crystal; space group; theory; remark; result
Sr3Ge2O7; No. 14; r²SCANh; -; "unit cell volume 779.0 Å³; number of formula units Z 4"
Mg7Se5Te2; R3m; MACE-MPA-0 (machine-learned potential); -; unit cell volume (hexagonal axes, Z = 3) 1220 Å³
CuAuSn intermetallic; No. 139; MACE-MPA-0 (machine-learned potential); -; "unit cell volume 226.5 Å³; number of atoms in the cell 12"
Mg3La intermetallic; No. 194; r2SCAN; -; "unit cell volume 220.8 Å³; number of atoms in the cell 8; volume per atom 27.60 Å³"
tungsten ruthenium oxide WRu3O8; No. 65; PBE; -; "unit cell volume 262.0 Å³; number of atoms in the cell 24"
Co4P6N12S; I-43m; HSE06; not the ground state; unit cell volume (46 atoms) 548.0 Å³
KScZr2O6; P4/mmm; PBE; -; unit cell volume (10 atoms) 137.8 Å³
AuCu3 intermetallic; No. 25; r2SCAN; -; "unit cell volume 52.85 Å³; number of formula units Z 1; volume per atom 13.21 Å³"
nickel zinc carbide Ni2ZnC; No. 225; r2SCAN; -; "unit cell volume 158.3 Å³; number of formula units Z 4"
Ga5BP6; No. 8; PBEsol; -; "unit cell volume 442.0 Å³; number of atoms in the cell 24; volume per atom 18.42 Å³"
FeZnTe2; P-4m2; rev-vdW-DF2; -; unit cell volume (4 atoms) 99.43 Å³
Pt2Hg3Se2Te3; No. 12; PBEsol; -; unit cell volume (20 atoms) 468.1 Å³
CsCl-type nitinol; -; MACE-MPA-0 (a learned potential that was trained on PBE), at its own relaxed structure and not DFT's; -; "unit cell volume 27.44 Å³; number of formula units Z 1"
mercury telluride; No. 216; PET-OMAD-S (machine-learned potential); -; unit cell volume (8 atoms) 277.3 Å³
cesium thallium chloride CsTlCl2; No. 225; HSEsol; -; unit cell volume (16 atoms) 486.6 Å³
ZrCuAl4; Cmme; PET-MAD-S 1.6 (machine-learned potential); -; "unit cell volume 413.6 Å³; number of atoms in the cell 24"
Au3Al3Se5S; No. 8; r²SCAN+SOC; -; unit cell volume (24 atoms) 534.0 Å³
nickel indium oxide NiInO3; No. 146; r²SCAN+U; -; unit cell volume (hexagonal axes, 30 atoms) 318.9 Å³
tungsten niobium carbide W2Nb2C3; No. 12; r2SCAN; -; unit cell volume (14 atoms) 167.4 Å³
B2Al4P5As; No. 156; PET-OMAD-S (machine-learned potential); -; "unit cell volume 213.0 Å³; number of formula units Z 1; volume per atom 17.75 Å³"
rubidium americium oxide Rb2Am3O6; No. 12; r2SCAN; -; unit cell volume (22 atoms) 434.5 Å³
Pt5Tl intermetallic; No. 65; PBEsol; -; "unit cell volume 191.6 Å³; number of atoms in the cell 12; volume per atom 15.96 Å³"
C7H9FO2; No. 15; r²SCAN+rVV10; -; "unit cell volume 1327 Å³; number of atoms in the cell 152; volume per atom 8.730 Å³"
sodium lithium tin fluoride NaLiSn2F6; No. 146; PBEsol; -; "unit cell volume (hexagonal axes) 456.6 Å³; number of atoms in the cell 30"